Calculated properties

1. rhombohedral HfRu [R3̄m, no. 166]: GGA-PBEsol unit cell volume (hexagonal axes) 98.50 Å³, number of formula units Z 3
2. hexagonal ZrTiPd₆ [P6₃/mmc, no. 194]: GGA-PBEsol cell volume 241.0 Å³, number of atoms in the cell 16, volume per atom 15.06 Å³
3. Ba4Au3 [R-3m]: PET-OMat-S (machine-learned potential) unit cell volume (hexagonal axes, Z = 3) 792.5 Å³
4. monoclinic ZnHg₃Se₄ [Cm, no. 8]: Stillinger-Weber (force field) unit cell volume 427.2 Å³, number of formula units Z 2, volume per atom 26.70 Å³
5. trigonal CuNiS₂ [P3m1, no. 156]: GGA-PBEsol volume of the unit cell 182.7 Å³, number of formula units Z 3
6. LuNi [Cmcm]: GGA-PBE conventional cell volume 151.0 Å³, number of formula units Z 4
7. orthorhombic DySBr [Pmmn, no. 59]: r²SCAN+rVV10 unit cell volume 173.2 Å³, number of atoms in the cell 6, volume per atom 28.87 Å³
8. orthorhombic SrMgZn₂Ga [Imm2, no. 44]: PET-OMAD-S (machine-learned potential) unit cell volume 212.6 Å³, number of atoms in the cell 10
9. trigonal Ni₃CuAl₂ [P3m1, no. 156]: mBEEF unit cell volume (6 atoms) 70.61 Å³, volume per atom 11.77 Å³
10. orthorhombic SrCu₄Si₂ [Cmmm, no. 65]: r²SCAN cell volume V 219.5 Å³, number of atoms in the cell 14
11. orthorhombic hafnia (HfO₂) [Pmn2₁, no. 31]: r²SCAN unit cell volume 66.87 Å³, number of atoms in the cell 6
12. body-centered tetragonal indium: AM05 unit cell volume (2 atoms) 51.99 Å³
13. monoclinic La₂Fe₂Si₂C [C2/m, no. 12]: HSE06 unit cell volume 243.4 Å³, number of formula units Z 2
14. Co8Ge [I4/mmm]: GGA-PBEsol unit cell volume (18 atoms) 192.7 Å³, volume per atom 10.71 Å³
15. monoclinic Pb₂Cu₂Cr₂TeS₅ [Pm, no. 6]: HSE06 unit-cell volume (12 atoms) 248.2 Å³
16. Hg2SnSe4 [I-4]: r²SCAN unit-cell volume (14 atoms) 406.3 Å³
17. rhombohedral Pd₃ZnPbS₂ [R3̄m, no. 166]: GGA-PBEsol volume of the conventional unit cell (hexagonal axes) 389.8 Å³, number of atoms in the cell 21
18. cubic ZrO2 [Fm-3m]: LDA cell volume 127.7 Å³, number of atoms in the cell 12
19. orthorhombic NbMo₂Pt [Ama2, no. 40]: GGA-PBEsol unit cell volume (Z = 4) 252.5 Å³
20. PdAu [R-3m]: GGA-PBEsol volume of the conventional unit cell (hexagonal axes) 94.38 Å³, number of atoms in the cell 6
21. monoclinic LiNi₃Fe₂O₈ [Cm, no. 8]: r²SCAN volume of the conventional unit cell (28 atoms) 273.8 Å³, volume per atom 9.780 Å³
22. orthorhombic LaGaAs₂ [Cmc2₁, no. 36]: r²SCAN volume of the unit cell 430.6 Å³, number of atoms in the cell 16
23. orthorhombic K₂CdZnSb₂ [Pmma, no. 51]: r²SCAN+rVV10 conventional cell volume 384.8 Å³, number of atoms in the cell 12
24. monoclinic Ni₅AgCu₄In₂ [Cm, no. 8]: HSE06 unit-cell volume (Z = 2) 314.3 Å³, volume per atom 13.10 Å³
25. cubic neptunium monophosphide (NpP) [Pm3̄m, no. 221]: PET-OMat-S (machine-learned potential) conventional cell volume 38.41 Å³, number of formula units Z 1, volume per atom 19.20 Å³
26. orthorhombic magnesium silicon arsenide (MgSiAs₂) [C222, no. 21]: r²SCAN cell volume V 933.6 Å³, number of formula units Z 10, volume per atom 23.34 Å³
27. orthorhombic RhAsS [Pmn2₁, no. 31]: r²SCAN conventional cell volume 101.0 Å³, number of formula units Z 2, volume per atom 16.83 Å³
28. tetragonal BeNaAgSiSe₄ [I4̄, no. 82]: GGA-PBEsol cell volume (Z = 2) 359.9 Å³, volume per atom 22.49 Å³
29. tetragonal Mg₂Hg₈SeS₉ [P4̄m2, no. 115]: r²SCAN+rVV10 unit cell volume (20 atoms) 505.0 Å³
30. SnSiGeO6 [P1]: r²SCAN volume of the conventional unit cell (9 atoms) 129.2 Å³
31. cubic perovskite calcium stannate [Pm3̄m, no. 221]: r²SCAN cell volume 64.79 Å³, number of formula units Z 1
32. tetragonal TaSbRh₆ [P4/mmm, no. 123]: MACE-MPA-0 (machine-learned potential) cell volume 120.6 Å³, number of formula units Z 1, volume per atom 15.08 Å³